Simulation summary

| Crystal | Symmetry | experiment | Method | Constant-volume heat capacity at 50 K [J/(mol K)] | Constant-volume heat capacity at 100 K [J/(mol K)] | Constant-volume heat capacity at 200 K [J/(mol K)] | Constant-volume heat capacity at 298 K [J/(mol K)] | Constant-volume heat capacity at 600 K [J/(mol K)] | Constant-volume heat capacity at 1000 K [J/(mol K)] |
|---|---|---|---|---|---|---|---|---|---|
| gamma''-NbNi₃ | - | - | r2SCAN | 16.0 | 55.2 | 84.8 | 92.8 | 98.0 | 99.2 |
| Sr3ZnPtO6 | R-3c | - | r2SCAN | 46 | 117 | 194 | 228 | 261 | 270 |
| Hg₃CdTe₄ | Pmn2₁ | - | r2SCAN+rVV10 | 119.2 | 169.6 | 191.2 | 196.0 | 198.4 | 199.2 |
| HfF4 | P42/m | HfF4 (C2/c): heat capacity = 100.4 J/(mol K) (298.15 K) | r2SCAN | 14.5 | 44.0 | 84.5 | 102.5 | 118.5 | 122.5 |
| RbNdTe2 | R-3m | - | r2SCAN+rVV10 | 59.6 | 86.4 | 96.0 | 98.0 | 99.2 | 99.6 |
| HfTi₅N₅ | C2/m | - | r2SCAN | 15 | 70 | 158 | 206 | 254 | 266 |
| Sr₂ZrSnO₆ | P2₁/c | - | r2SCAN | 36 | 96 | 168 | 202 | 235 | 244 |
| Rb₃Sc₃ThTe₈ | R3̄m | - | r2SCAN+rVV10 | 195 | 303 | 352 | 364 | 372 | 374 |